Rb2SiH6 (space group Fm-3m) was studied in HSE06, where its cell volume V (Z = 4) equals 541.0 Å³.
Au6PdCoMn (space group Cm) was studied in r²SCAN, where its cell volume V equals 295.3 Å³, its number of atoms in the cell equals 18 and its volume per atom equals 16.41 Å³.
ZnAgTb2 (space group P4/mmm) was studied in r²SCAN+rVV10, where its cell volume V (Z = 1) equals 90.80 Å³.
Tl2TeBr6 (space group P4/mnc) was studied in PBE0, where its cell volume V equals 636.1 Å³, its number of atoms in the cell equals 18 and its volume per atom equals 35.34 Å³.
Within HSEsol, NaLi4GaS4 (space group I-4) is found to have a cell volume V (Z = 2) of 366.4 Å³.
Within r²SCAN, BaAl2ZrO6 (space group C2/c) is found to have a cell volume V of 1135 Å³ and a number of formula units Z of 8.
Cu3Ba2NaS5 (space group C2/m) was studied in BLYP, where its cell volume V equals 1022 Å³, its number of formula units Z equals 4 and its volume per atom equals 23.22 Å³.
MnCo2In (space group Fm-3m) was studied in PBEsol, where its cell volume V equals 203.8 Å³ and its number of atoms in the cell equals 16.